DFT results

crystal & space group & theory & result \\
\hline
ordered Ga₀.₂₅Al₀.₇₅N & P4̄m2 & PBEsol & unit cell volume 85.62 Å³; number of atoms in the cell 8 \\
magnesium lead zirconium oxide Mg₂PbZrO₆ & Fm3̄m & MACE-MPA-0 (machine-learned potential) & unit cell volume (Z = 4) 574.1 Å³ \\
Fr₂PBr₅ & I4mm & r2SCAN+rVV10 & unit cell volume (16 atoms) 623.5 Å³ \\
Ba6IrAu & R3 & r2SCAN & unit cell volume (hexagonal axes) 1271 Å³; number of atoms in the cell 24; volume per atom 52.96 Å³ \\